Computed values

Crystal	Symmetry	Theory	Result
tetragonal Ta-Ni-Ag compound TaNi2Ag	P4/mmm	DFT-r2SCAN	volume of the conventional unit cell (4 atoms) 56.58 Å³
tetragonal Ca-La-In compound CaLa2In3	P4/mmm	DFT-r2SCAN	unit-cell volume (6 atoms) 180.5 Å³